Simulation summary

Within r²SCAN shifted to the HSE06 gap, SnGe2O6 (space group C2/c) is found to have a refractive index along the b axis at 589 nm of 1.78, a refractive index approximately perpendicular to (001) at a wavelength of 589 nm of 1.78 and a refractive index at 589 nm in a direction 4° from the a axis of 1.80.